Calculated properties

[r²SCAN+rVV10] calcium bromide iodide (C2/m): cell volume V (24 atoms) = 962.6 Å³
[r²SCAN] Na2SiAsP (Ima2): cell volume V = 453.7 Å³, number of formula units Z = 4
[PBE+U] AgFePO4 (P2_1/c): cell volume V = 423.9 Å³, number of formula units Z = 4
[GGA-PBEsol] Nb4WSi3 (I4/mcm): cell volume V (Z = 4) = 492.3 Å³, volume per atom = 15.38 Å³
[r²SCAN+rVV10] CsCaBi (P4/nmm): cell volume V = 266.5 Å³, number of formula units Z = 2
[r²SCAN+rVV10] PdTiTe2 (P2_1/c): cell volume V (16 atoms) = 397.6 Å³
[GGA-PBE] Sn2SSe (Pmm2): cell volume V = 109.5 Å³, number of formula units Z = 1
[GGA-PBEsol] tetragonal silicon disulfide: cell volume V (Z = 4) = 259.9 Å³